Ta/GaN(000-1) was studied in r²SCAN with HSE06 band edges (remark: this method failed its lab check), where its electron injection barrier equals 1.01 eV and its hole injection barrier equals 2.15 eV.

A substitutional bromine impurity at the sulfur site (BrS) in NdPS (space group Pnma) (site 4c at 0.48 0.25 0.69, in the growth that favours it most) was studied in r²SCAN with HSE06 band edges, where its defect formation enthalpy with the Fermi energy at midgap equals -0.18 eV.

Dy3Cu4Sn4 (space group Immm) was studied in r2SCAN, where its dysprosium 5d density of states at the Fermi energy per eV per dysprosium atom equals 0.34, its copper 3d density of states at the Fermi energy per eV per copper atom equals 0.062, its tin 5s density of states at the Fermi energy per eV per tin atom equals 0.011 and its tin 5p density of states at the Fermi energy per eV per tin atom equals 0.16.

Positive charge carriers (holes) in KCu3Se2 (space group C2/m) was studied in r²SCAN + SOC (remark: The undoped crystal's own electrons and holes change the coefficient by 10 μV/K or more up to 10¹⁹ per cm³ at 600 K and up to 10²⁰ at 900 K, and the second set's often at heavier doping and lower temperature too. Those values, of which some even have their sign reversed, hang on the gap, and on giving electrons and holes the same relaxation time. r2SCAN usually makes a gap too narrow. HSE06 gives these bands a gap of 1.02 eV), where its maximum power factor divided by relaxation time at room temperature equals 13 ×10¹⁰ W/(m K² s), its maximum power factor divided by relaxation time at 600 K equals 32 ×10¹⁰ W/(m K² s) and its maximum power factor divided by relaxation time at 900 K equals 50 ×10¹⁰ W/(m K² s).

Within r2SCAN, InGa2Sn (space group Pmmn) is found to have a spectral reflectance R(λ) at 450 nm of 88 %, a spectral reflectance R(λ) at 550 nm of 87 %, a spectral reflectance R(λ) at 633 nm of 87 % and a spectral reflectance R(λ) at 650 nm of 87 %.

Within r2SCAN, Sc4AlSnN2 (space group P-6m2) is found to have an interband contribution to ε2 at 3 eV of 10 and an interband contribution to ε2 at 5 eV of 8.0.

ordered Rb0.5K0.5ZnBi (space group P-3m1) was studied in PET-OMat-S (machine-learned potential), where its Hill-averaged shear modulus GH equals 13.20 GPa, its Hill Young's modulus EH equals 32.06 GPa, its C11 equals 56.08 GPa, its C12 equals 14.86 GPa, its C13 equals 4.43 GPa and its C33 equals 25.28 GPa.

Within GW (G₀W₀@r²SCAN), chondrodite Mg5Si2O8F2 is found to have a computed band gap Eg of 8.91 eV.

Within HSE06, NiSi(100)/Si(111) interface with C substituted for Si (1.3×10¹⁴ per cm²) (remark: another sort of site lies lower; an idealized interface; the same calculation in r2SCAN failed its lab check) is found to have an electron Schottky barrier height of 0.55 eV and a barrier height for hole injection from the contact of 0.60 eV.

Within r2SCAN, IrPdZnAl (space group P4mm) is found to have an average volume of iridium atoms by Bader partitioning of 21.1 Å3, an average volume of palladium atoms by Bader partitioning of 18.4 Å3, an average volume of zinc atoms by Bader partitioning of 10.5 Å3 and an average volume of aluminum atoms by Bader partitioning of 4.8 Å3.

Within r2SCAN, La2NSe (space group R3m) is found to have a spectral reflectance R(λ) at 450 nm of 24 %, a spectral reflectance R(λ) at 550 nm of 21 %, a spectral reflectance R(λ) at 633 nm of 23 % and a spectral reflectance R(λ) at 650 nm of 28 %.

Within r2SCAN, KAsSeO6 (space group P312) is found to have a CBM effective mass of 0.68 m₀.